Simulation summary

Ni5P2 (Ibam) by DFT-r2SCAN → R at λ = 450 nm 46 %, R at λ = 550 nm 55 %, R at λ = 633 nm 58 %, R at λ = 650 nm 59 %
PtBi2 (Pnnm) by r2SCAN+rVV10 → R at λ = 450 nm 64 %, R at λ = 550 nm 62 %, R at λ = 633 nm 60 %, R at λ = 650 nm 60 %
Sc3Zr3NiTe2 (P-62m) by DFT-r2SCAN → R at λ = 450 nm 45 %, R at λ = 550 nm 44 %, R at λ = 633 nm 51 %, R at λ = 650 nm 52 %
Ni2Rh2GeSi (Pmc21) by DFT-r2SCAN → R at λ = 450 nm 46 %, R at λ = 550 nm 48 %, R at λ = 633 nm 53 %, R at λ = 650 nm 53 %
WNi2 (Immm) by DFT-r2SCAN → R at λ = 450 nm 61 %, R at λ = 550 nm 57 %, R at λ = 633 nm 58 %, R at λ = 650 nm 58 %
SrLaTi2O6 (I-42m) by r2SCAN+U → R at λ = 450 nm 12 %, R at λ = 550 nm 10 %, R at λ = 633 nm 8 %, R at λ = 650 nm 8 %
TiRhPdCu (Pmmm) by DFT-r2SCAN → R at λ = 450 nm 68 %, R at λ = 550 nm 68 %, R at λ = 633 nm 67 %, R at λ = 650 nm 66 %
La2PdAuGe2 (P-6m2) by DFT-r2SCAN → R at λ = 450 nm 38 %, R at λ = 550 nm 31 %, R at λ = 633 nm 50 %, R at λ = 650 nm 54 %
Ba3CaTe2O9 (P-3m1) by DFT-r2SCAN → R at λ = 450 nm 8 %, R at λ = 550 nm 6 %, R at λ = 633 nm 17 %, R at λ = 650 nm 20 %
CaNi6Ge4 (P-6m2) by DFT-r2SCAN → R at λ = 450 nm 44 %, R at λ = 550 nm 54 %, R at λ = 633 nm 56 %, R at λ = 650 nm 56 %
La2GaGe2 (C2/m) by DFT-r2SCAN → R at λ = 450 nm 48 %, R at λ = 550 nm 50 %, R at λ = 633 nm 48 %, R at λ = 650 nm 48 %
orthorhombic PdSi by DFT-r2SCAN → R at λ = 450 nm 50 %, R at λ = 550 nm 48 %, R at λ = 633 nm 47 %, R at λ = 650 nm 46 %